formula & symmetry & functional & result \\
\hline
Sr$_2$(BH$_4$)I$_3$ & #6 & DFT (r2SCAN) & unit cell volume (Z = 1) 264.6 Å³ \\
Si$_3$S$_4$ & #19 & r2SCAN+rVV10 & unit cell volume (56 atoms) 1368 Å³ \\
RuNiIr & #107 & DFT (r2SCAN) & unit cell volume 77.05 Å³; number of formula units Z 2; volume per atom 12.84 Å³ \\
LaFeO3 & Imma & DFT (r2SCAN) & unit cell volume (20 atoms) 244.5 Å³ \\
Ca$_3$Pt$_3$Ni$_2$PdGe$_6$ & #22 & DFT (PBEsol) & unit cell volume (Z = 4) 1064 Å³; volume per atom 17.73 Å³ \\
B$_7$P$_2$N$_3$Sb$_2$ & #160 & DFT (r2SCAN) & unit cell volume (hexagonal axes, 42 atoms) 459.6 Å³ \\
cubic perovskite KCdF$_3$ & - & DFT (r2SCAN) & unit cell volume (5 atoms) 85.10 Å³ \\
RbPu(AsO$_4$)$_2$ & #2 & DFT (r2SCAN) & unit cell volume (12 atoms) 217.9 Å³ \\
Na$_2$CdZnP$_2$ & #187 & DFT (PBEsol) & unit cell volume 126.9 Å³; number of formula units Z 1 \\
ε-LiV$_2$O$_5$ & - & SevenNet-l3i5 (machine-learned potential) & unit cell volume 196.5 Å³; number of formula units Z 2 \\
AuAl & R-3m & DFT (PBE) & unit cell volume (hexagonal axes, Z = 3) 105.3 Å³ \\
Mg3NiPd2 & P4/mmm & DFT (r2SCAN) & unit cell volume (Z = 1) 90.30 Å³ \\
Ti$_3$Au$_2$ & #139 & DFT (r2SCAN) & unit cell volume (Z = 2) 171.9 Å³ \\
Ca$_2$FeMo$_3$O$_{12}$ & #15 & r2SCAN+U & unit cell volume (Z = 4) 885.6 Å³; volume per atom 12.30 Å³ \\
Ge$_3$HfNb$_2$O$_9$ & #99 & rVV10 & unit cell volume (15 atoms) 207.5 Å³ \\
ordered Mg$_{0.75}$Zn$_{0.25}$S & #166 & DFT (PBEsol) & unit cell volume (hexagonal axes) 407.3 Å³; number of atoms in the cell 24 \\